1. As2S1.5Se1.5 in P21/c, random substitutional alloy: r2SCAN+rVV10 mean nearest neighbour distances (As–S) 2.28 Å, mean nearest neighbour distances (As–Se) 2.42 Å
2. MoxCr1−xTe2 (x = 0.625) in P63/mmc, random substitutional alloy: r2SCAN+rVV10 mean nearest neighbour distances (Mo–Te) 2.73 Å, mean nearest neighbour distances (Cr–Te) 2.69 Å
3. Cu3Sb0.375As0.625S4 in I-42m, random substitutional alloy: DFT-r2SCAN mean nearest neighbour distances (Sb–S) 2.42 Å, mean nearest neighbour distances (As–S) 2.27 Å
4. CaSnxRu1−xO3 (x = 0.5) in Pnma, random substitutional alloy: DFT-r2SCAN mean nearest neighbour distances (Sn–O) 2.05 Å, mean nearest neighbour distances (Ru–O) 2.01 Å